crystal, symmetry, functional, remark, result
Na3Sr4Al5, P63/mmc, r2SCAN+rVV10, -, total magnetic moment per formula unit 0.00 μ_B
orthorhombic SrGeO3 (strontium germanate), "P212121, #19", r2SCAN, -, total magnetic moment 0.00 μB/formula unit
rhombohedral F6Li2MgMn, "R3, #146", PBE, -, net magnetic moment 0.00 μB/formula unit
triclinic Cl8H2PdTl, "P-1, #2", r2SCAN+rVV10, -, magnetic moment per formula unit 0.00 μB
triclinic B2Co2Y, "P-1, #2", r2SCAN, -, total spin moment per formula unit 0.00 μB
tetragonal Br2Cl2CrK2, "I4/mmm, #139", SCAN, another spin order may be lower, total magnetic moment per formula unit 4.00 μB
tetragonal CrO6VW, "P-421m, #113", r2SCAN, -, total magnetic moment 5.00 μB/formula unit
tetragonal CaF4Nd4S5, "P4/nmm, #129", r2SCAN, 4f moments left out, net magnetic moment 0.00 μB per formula unit